Computed values

compound & symmetry & theory & volume of the unit cell [Å³] & number of formula units Z & volume per atom [Å³] \\
\hline
MgHg3Te4 & I-42m & LDA & 527.1 & 2 & 32.95 \\